Cu2LiNaO4 (space group P-1) was studied in MACE-MPA-0 (machine-learned potential), where its unit-cell volume (8 atoms) equals 88.64 Å³.
Within r²SCAN+D3(BJ), Au2ClBr (space group P4/mmm) is found to have a unit-cell volume (4 atoms) of 82.66 Å³ and a volume per atom of 20.67 Å³.